tetragonal PbCdSe₂ (I-42d) / SOGGA (remark: doubtful: the cell is unstable against strain in DFT) / C11 51.28 GPa / C12 42.54 GPa / C13 39.90 GPa / C33 39.32 GPa / C44 -0.79 GPa
blythite (Mn₅Si₃O₁₂) / HSE06 (remark: in the listed cell's axes, as a mean over any domains of the calculated C2/c structure) / C11 235 GPa / C12 106 GPa / C13 106 GPa / C33 235 GPa / C44 57.8 GPa / C66 57.8 GPa
trigonal Ba₂NiPt₂ (P-3m1) / PET-OMat-S (machine-learned potential) / C11 61.48 GPa / C12 16.63 GPa / C13 0.06 GPa / C33 0.07 GPa / C44 -0.09 GPa / highest zone-center phonon frequency of the computed cell 205.7 cm⁻¹
rhombohedral LaInH₆ (R-3m) / HSE06 (remark: doubtful: the cell is unstable against strain in DFT) / C11 109.9 GPa / C12 37.32 GPa / C13 28.79 GPa / C33 85.56 GPa / C44 6.48 GPa